DFT results

We ran HSE06 on IO₂F (P2₁2₁2₁, No. 19) and found that its electronic permittivity is 3.88, its refractive index is 1.97, its birefringence is 0.189, its reflectance below the gap is 0.107 and its electronic polarisability is 6.64 Å³ per formula unit.
We ran r²SCAN and r²SCAN+rVV10 on Y₂AgAuS₄ (P6̄m2, No. 187) (remark: has imaginary modes) and found that its electronic permittivity is 5.42, its ionic permittivity is 3.92, its refractive index is 2.33, its birefringence is 0.304, its reflectance below the gap is 0.159 and its electronic polarisability is 30.0 Å³ per formula unit.